Simulation summary

Q: What does HSEsol+SOC give for ordered In0.5Ga0.5BiS (Cm) (sheared by +1.12% between the [001] and [010] axes)?
A: The calculated direct band gap is 0.429 eV.

Task: estimate the DFT (LDA) result for Mg2Cd5S5Se2 (Cm).
Answer: calculated direct band gap 0.998 eV

Task: estimate the r2SCAN0+SOC result for CdZnO2 (I-42d).
Answer: calculated direct band gap 2.392 eV

Q: What does DFT-HSE06 give for Ca2SrAl2As4 (C2/m) (+4.5% shear strain between [001] and [010]) (remark: doubtful: the run may have ended in a false, metastable or unconverged electronic or spin state)?
A: The calculated direct band gap is 0.638 eV.

Q: What does GW (G₀W₀@r2SCAN) give for La2Nb2SiO9 (C2/m)?
A: The calculated direct band gap is 1.696 eV.

Q: What does BEEF-vdW give for Sc2In2P3F3 (C2) (uniaxial ε_[010] = +3%, ε_⊥ = 0)?
A: The calculated direct band gap is 0.795 eV.

Q: What does DFT-HSE06 give for the (010) surface of AgInSeTe (Cc) (13.3 Å film)?
A: The calculated direct band gap is 1.604 eV.

Q: What does PBE0 give for CaSc2O4 (Pnma) (+1.5% uniaxial strain along [010])?
A: The calculated direct band gap is 5.957 eV.

Q: What does B3PW91 give for ordered RhAsTe0.75Se0.25 (R3)?
A: The calculated direct band gap is 1.940 eV.

Task: estimate the DD-r2SCANH result for antifluorite lithia ((110) in-plane biaxial strain of -4.5%, no out-of-plane cell relaxation).
Answer: calculated direct band gap 9.897 eV

Task: estimate the DFT-HSE06 result for h-scandium mononitride (P6_3/mmc).
Answer: calculated direct band gap 2.280 eV
When ScN (rock-salt, Fm-3m) is measured, the smallest direct gap is 2.1 eV.

Task: estimate the sX-LDA result for GaAl2B2N5 (010) (Imm2) (7.1 Å thin film).
Answer: calculated direct band gap 2.440 eV

Q: What does HSE06+D3 give for AuC2N3 (Cmcm) (-1.2% biaxial strain parallel to (001))?
A: The calculated direct band gap is 3.669 eV, the elastic strain energy is 0.676 meV atom⁻¹ and the mean in-plane normal stress in the tension-positive convention is -0.259 GPa.

Task: estimate the mTASK result for B2S2O9 (C2) (+1% biaxial strain parallel to (001)).
Answer: calculated direct band gap 10.37 eV

Task: estimate the GW (G₀W₀@HSE06) result for SnSi3 (R3m) (+1.6% biaxial strain in the (0001) plane, other dimensions held).
Answer: calculated direct band gap 0.994 eV

Q: What does mTASK give for ordered RbNa0.5Li0.5Te (P-4m2)?
A: The calculated direct band gap is 5.621 eV.

Q: What does evGW0@PBEsol give for C2Br3N (P2_1/c) (pressure: 1.5 GPa)?
A: The calculated direct band gap is 6.034 eV.

Q: What does WC give for Cd3PbS2Te2 (R3m) (on the lattice of Cd3HgS2Te2)?
A: The calculated direct band gap is 0.857 eV.